{"compound": "Ba₂LaCo₃O₇", "space_group": "P1", "method": "PBE+U", "unit-cell edge length a [Å]": 3.946, "unit-cell parameter b [Å]": 4.029, "c [Å]": 11.69}
{"compound": "C₁₂H₁₂IN₃O", "space_group": "P1̄", "method": "r²SCAN+rVV10", "energy above hull (E_hull) [meV/atom]": 248, "cohesive energy E_c [eV atom⁻¹]": 4.87, "theoretical density [g/cc]": 1.94, "formation energy with SOC [eV atom⁻¹]": -0.068}
{"compound": "BaZnCl₄", "space_group": "Pnna", "method": "r²SCAN+rVV10", "electron effective mass along [100] [m0]": 0.45, "effective electron mass in the b direction [m0]": 0.51, "electron effective mass along c [m0]": 0.59}
{"compound": "cubic SrHg (110)/monoclinic Cu₂SnS₃ (010) Schottky contact", "method": "r²SCAN+rVV10 with HSE06 band edges", "remark": "this method failed a lab check: a barrier's change between two metals on one substrate", "Φ_Bn [eV]": -0.31, "Φ_Bp [eV]": 0.91}
{"compound": "Li2SiAs2", "space_group": "Ibam", "method": "r2SCAN meta-GGA", "electron effective mass along [100] [m0]": 0.33, "effective electron mass in the b direction [m0]": 0.43, "electron effective mass along c [m0]": 0.46}
{"compound": "Ba₂TaMoN₅", "space_group": "Cmc2₁", "system": "at 300 kelvin", "method": "r2SCAN meta-GGA", "κ_ph ∥ a [W/(m·K)]": 5.7, "κ_L along b [W/(m·K)]": 1.5, "lattice thermal conductivity along [001] [W/(m·K)]": 2.0}
{"compound": "FeSbP", "space_group": "Pmn21", "method": "DFT (PBEsol)", "density of states within about 0.2 eV of the Fermi energy [states/eV per atom]": 0.382, "arithmetic mean of the Voigt and Reuss shear moduli [GPa]": 104.4, "Hill Young's modulus E_H [GPa]": 253.9, "Poisson's ratio (Hill)": 0.216, "polycrystalline longitudinal sound velocity [km/s]": 6.272, "S-wave velocity of the polycrystalline material [km/s]": 3.776}
{"compound": "Ca₅Pd₂In", "space_group": "I4/mcm", "method": "r2SCAN meta-GGA", "calcium 3d density of states at the Fermi energy per eV per calcium atom": 0.21, "palladium 4d density of states at the Fermi energy per eV per palladium atom": 0.043, "indium 5s density of states at the Fermi energy per eV per indium atom": 0.028, "indium 5p density of states at the Fermi energy per eV per indium atom": 0.29}